Computed values

crystal & symmetry & lab value & functional & entropy of lattice vibrations at 50 K [J/(mol K)] & entropy of lattice vibrations at 100 K [J/(mol K)] & entropy of lattice vibrations at 200 K [J/(mol K)] & entropy of lattice vibrations at 298 K [J/(mol K)] & entropy of lattice vibrations at 600 K [J/(mol K)] & entropy of lattice vibrations at 1000 K [J/(mol K)] \\
\hline
Au3AsS3 & R3c & - & DFT-r2SCAN & 63.7 & 125.3 & 214.2 & 275.1 & 392.0 & 479.5 \\
ZrOs & Pm-3m & - & DFT-r2SCAN & 4.6 & 19.8 & 46.6 & 64.8 & 98.6 & 123.8 \\
Co2Ge & Pnma & - & DFT-r2SCAN & 5.4 & 24.0 & 60.9 & 87.3 & 137.4 & 175.2 \\
Ti4NiS8 & C2/m & - & DFT-r2SCAN & 18 & 81 & 220 & 329 & 541 & 705 \\
Cr2GaScO6 & R3 & - & r²SCAN+U & 3 & 23 & 86 & 150 & 296 & 417 \\
Be2(AsO4)(OH)·2H2O & P21/c & - & r²SCAN+rVV10 & 12 & 44 & 111 & 177 & 340 & 491 \\
CuTlAsO4 & C2/c & - & DFT-r2SCAN & 32.2 & 71.4 & 135.8 & 184.8 & 289.8 & 374.5 \\
Pt2YB2C & I4/mmm & - & DFT-r2SCAN & 17.4 & 51.6 & 110.4 & 154.8 & 245.4 & 318.0 \\
orthorhombic Nb2BaO6 & C222_1 & - & DFT-r2SCAN & 17.1 & 54.9 & 130.5 & 193.5 & 329.4 & 438.3 \\
Zn3MgO4 & Cm & - & DFT-r2SCAN & 11.2 & 41.6 & 105.6 & 161.6 & 283.2 & 380.8 \\
Cd8Te7Se & F-43m & - & r²SCAN+rVV10 & 168 & 355 & 602 & 755 & 1030 & 1234 \\
AlGaF6 & R-3 & - & DFT-r2SCAN & 5.6 & 30.4 & 92.8 & 148.0 & 268.8 & 366.4 \\
NiSO4 & Cmcm & standard entropy 92 J/(mol K) (298.15 K) & r²SCAN+U & 3.6 & 19.2 & 57.6 & 91.8 & 170.4 & 239.4 \\
FeMnSbO6 & P4_2nm & - & r²SCAN+U & 3.6 & 23.4 & 81.9 & 138.6 & 269.1 & 377.1 \\
Ca5Se4S & Immm & - & r²SCAN+rVV10 & 26 & 104 & 238 & 330 & 499 & 625 \\
Dy2Cu(SO4)2(TeO3)2 & P-1 & - & DFT-r2SCAN & 36 & 122 & 286 & 420 & 716 & 964 \\
AlSr2SbTe5 & Cmc2_1 & - & r²SCAN+rVV10 & 76.5 & 181.8 & 316.8 & 402.3 & 556.2 & 670.5 \\
CdMgS2 & I-42d & - & DFT-r2SCAN & 16.0 & 42.0 & 88.4 & 122.4 & 188.4 & 238.4 \\
AlY3O6 & R-3 & - & DFT-r2SCAN & 7 & 34 & 109 & 178 & 329 & 451 \\
IrRhMg2O8 & Cmmm & - & DFT-r2SCAN & 8 & 37 & 116 & 192 & 367 & 511 \\
Ni2CaSi2 & I4/mmm & - & DFT-r2SCAN & 6.5 & 32.0 & 86.5 & 128.5 & 210.5 & 273.0 \\
CuLa4LiO8 & Cmmm & - & DFT-r2SCAN & 27 & 97 & 232 & 339 & 559 & 731 \\
Li2Cu3Se4O14 & C2/c & - & DFT-r2SCAN & 41 & 133 & 317 & 472 & 807 & 1083 \\
Rb2Ge2S5 & C2/c & - & r²SCAN+rVV10 & 56.7 & 132.3 & 244.8 & 322.2 & 471.6 & 584.1 \\